Calculated properties

LDA predicts that Nb4Mo3Co2 (space group P-3m1) (remark: another spin order may be lower) has a magnetic moment of 1.52 μB/formula unit. HSE06 gives Al<sub>4</sub>NiCo<sub>3</sub> (space group P3m1) (remark: another spin order may be lower) a total magnetic moment per formula unit of 5.26 μ_B. HSE06+D3 predicts that NiMgO<sub>2</sub> (space group P4/mmm) has a net moment of 0.00 μB/formula unit. r2SCAN predicts that ZnCu<sub>2</sub>CoSc<sub>4</sub> (space group R-3m) has a net magnetic moment of 0.4 μB per formula unit. r2SCAN predicts that Co<sub>3</sub>ZrHfScSi<sub>3</sub> (space group Pna2<sub>1</sub>) has a total magnetic moment of 0.00 μB/formula unit. r2SCAN+rVV10 predicts that InBF4 (space group P4/nmm) has a total spin moment of 0.00 μB/formula unit. r2SCAN predicts that Sc2Fe3Co (space group P4332) has a total spin moment of 6.73 μB per formula unit. r2SCAN predicts that Zr<sub>2</sub>YB<sub>5</sub>H (space group R-3m) has a magnetic moment of 0.00 μB per formula unit. PBE gives YH<sub>3</sub> (yttrium trihydride) (space group Fm-3m) a net magnetic moment of 0.00 μB per formula unit. r2SCAN predicts that MnFe<sub>2</sub>Ge (space group Fm-3m) has a total magnetic moment per formula unit of 0.00 μB. LAK gives Ba2RuCdO6 (space group C2/m) a net moment per formula unit of 2.0 μB. r2SCAN predicts that AuZnF<sub>3</sub> (space group Pmma) has a total spin moment of 0.00 μB/formula unit. r2SCAN+U predicts that spinel CrLiGeO<sub>4</sub> (space group Imma) has a total magnetic moment per formula unit of 0.00 μ_B. r2SCAN predicts that BaGeN (space group C2/m) has a magnetic moment of 0.00 μB/formula unit. r2SCAN predicts that V<sub>4</sub>NaS<sub>8</sub> (space group Cm) has a total spin moment per formula unit of 5.00 μB. LDA+U gives PtFe<sub>3</sub>Li<sub>3</sub>O<sub>8</sub> (space group R-3m) (remark: not the ground state) a magnetic moment per formula unit of 15.0 μB. r2SCAN+rVV10 predicts that GaHg<sub>2</sub>Te<sub>3</sub>I (space group Cm) has a total magnetic moment of 0.00 μB per formula unit. r2SCAN+rVV10 gives AlZnBiSe<sub>4</sub> (space group P4/nnc) a total spin moment of 0.00 μB/formula unit. r2SCAN+rVV10 gives Au<sub>3</sub>TlSe<sub>2</sub> (space group P-3m1) a net moment per formula unit of 0.00 μB. r2SCAN predicts that Ta14Nb8HgBi4 (space group P4/mmm) has a net magnetic moment of 0.00 μB per formula unit. PBEsol gives Er<sub>2</sub>O<sub>2</sub>S (erbium oxysulfide) (space group P-3m1) (remark: other calculations of this phase find no net moment) a magnetic moment per formula unit of 6.0 μB. HSE06 predicts that PaGdO<sub>4</sub> (space group I4<sub>1</sub>/amd) (remark: the magnetic order is undecided) has a net magnetic moment of 0.00 μB/formula unit. LDA predicts that PdCoFe<sub>2</sub> (space group I4/mmm) (remark: another spin order may be lower) has a magnetic moment of 7.21 μB/formula unit. r2SCAN+rVV10 gives FeCo3Ni2Zn2N2 (space group Fmmm) (remark: another spin order may be lower) a magnetic moment of 6.95 μB per formula unit.